Simulation summary

Ag2B2SeS3 in C2, Be on B's site, in the growth that favours it most by r2SCAN with HSE06 band edges => formation energy with Fermi level in mid gap -0.50 eV
CdKSb in P4/nmm, antisite potassium on the cadmium sublattice, in the growth limit that most favours this defect by r2SCAN+rVV10 with HSE06 band edges => formation energy with Fermi level in mid gap 0.86 eV
In2Si2O7 in C2/m, O vacancy, site 2c at 0 0 0.5, in the growth that favours it most by r2SCAN with HSE06 band edges (remark: further charges may be stable) => formation energy with Fermi level in mid gap -0.33 eV
Ag₃PS₄ in Pmn2₁, bromine-on-sulfur substitution, 4b (0.22 0.66 0.57), allowed μ_i giving the lowest defect E_form by r2SCAN with HSE06 band edges => formation energy with Fermi level in mid gap 1.26 eV
Nb₃TeI₇ in P3m1, oxygen-on-iodine substitution, defect at 3d (0.83, 0.17, 0.74), referenced to the host's decomposition phases by r2SCAN+rVV10 with HSE06 band edges => formation energy with Fermi level in mid gap 1.34 eV
Hf3ZrO8 in P-1, O vacancy, site 2i at 0.43 0.35 0.83, in the growth that favours it most by r2SCAN with HSE06 band edges (remark: further charges may be stable) => formation energy with Fermi level in mid gap -0.69 eV
Zr2Pt2GaSb in I-42d, O on Sb's site, in the growth that favours it most by r2SCAN with HSE06 band edges (remark: further charges may be stable) => formation energy with Fermi level in mid gap 4.98 eV
vysotskite (PdS) in P4₂/m, palladium vacancy defect, Wyckoff 4j, (x, y, z) = (0.47, 0.26, 0), defect E_f minimized over growth conditions by r2SCAN with HSE06 band edges => formation energy with Fermi level in mid gap 1.99 eV
GaIn₂Cu₃Se₆ in C2, interstitial hydrogen atom, in the growth limit that most favours this defect by r2SCAN with HSE06 band edges (remark: further charges may be stable) => formation energy with Fermi level in mid gap 1.57 eV
Cu2MgSnTe4 in I-42m, Te vacancy, in the growth that favours it most by r2SCAN+rVV10 with HSE06 band edges (remark: further charges may be stable) => formation energy with Fermi level in mid gap 1.65 eV
SnS₂ in Fd3̄m, oxygen-on-sulfur substitution, in the growth limit that most favours this defect by r2SCAN with HSE06 band edges => formation energy with Fermi level in mid gap 0.69 eV
Ba7Zr(BO3)6 in R-3, interstitial O, in the growth that favours it most by r2SCAN with HSE06 band edges (remark: further charges may be stable) => formation energy with Fermi level in mid gap 1.74 eV
NaW₂O₉As in P2₁2₁2₁, interstitial hydrogen atom, in the growth limit that most favours this defect by r2SCAN with HSE06 band edges (remark: further charges may be stable) => formation energy with Fermi level in mid gap -0.71 eV
ZnAs₂ in P4₃2₁2, interstitial hydrogen atom, in the growth limit that most favours this defect by r2SCAN with HSE06 band edges => formation energy with Fermi level in mid gap 1.66 eV
InS in Pnnm, Se on S's site, in the growth that favours it most by r2SCAN with HSE06 band edges => formation energy with Fermi level in mid gap 0.15 eV
tetragonal SiS₂, silicon self-interstitial, in the growth limit that most favours this defect by r2SCAN with HSE06 band edges => formation energy with Fermi level in mid gap 3.43 eV